Computed values

PET-OMat-S (machine-learned potential) predicts that TiSi2C3 in P3m1 has a volume of the unit cell (Z = 1) of 68.64 Å³ and a volume per atom of 11.44 Å³.